kotulskite (PdTe) by PBEsol -> formation energy -0.38 eV/atom; vs expt.: formation enthalpy -9 kcal/mol (298 K)
LaNiNb2O7Br in P4/mmm by PBEsol -> formation energy -2.53 eV/atom
LaAl4C3N in C2/m by r2SCAN -> formation energy -0.61 eV/atom
Mg2CrRh9 in P4/mmm by r2SCAN -> formation energy -0.19 eV/atom